Calculated properties

1. ordered Zr0.5Hf0.5SeTe (P2/m, monoclinic): rVV10 density of states within about 0.2 eV of the Fermi level 0.162 states/eV per atom, shear modulus (Hill average) 19.26 GPa, Young's modulus (Hill average) 47.75 GPa, Poisson's ratio (Hill average) 0.240
2. Cu2SnTe3 (Imm2, orthorhombic), biaxially strained by +3% in the (010) plane: HSE06 hybrid DFT (remark: doubtful) theoretical smallest direct gap 0.236 eV
3. Ca9CdO10 (C2/m, monoclinic), Co-for-Cd substitution, optimal growth conditions for forming the defect: r2SCAN with HSE06 band edges (remark: further charges may be stable) formation energy with Fermi level at valence band top (charge +2) -1.65 eV, formation energy with Fermi level at valence band top (charge +1) -0.79 eV, formation energy with Fermi level at valence band top (charge -1) 4.45 eV
4. Hf3C2N (Immm): PBEsol + spin-orbit coupling plasma energy 5.7 eV, root mean square Fermi speed 0.89 ×10⁶ m/s, states of both spins at Fermi level 0.19 per eV per atom, electron phonon coupling lambda 0.34, transport electron phonon coupling 0.40, phonon energy below which half of the transport coupling lies 27 meV